Computed values

[r2SCAN] wurtzite zinc monoxide (P6_3mc), Al_{Zn}-Al_{Zn} complex: lowest energy found relative to the nearest pair (charge +2, 4.56 Å apart) = -0.26 eV
[r2SCAN] MgO (magnesium monoxide) (Fm-3m), V_{Mg}-V_{Mg} complex (remark: v_Mg–v_Mg(-4) may not be converged): lowest energy found relative to the nearest pair (charge -4, 4.21 Å apart) = -0.14 eV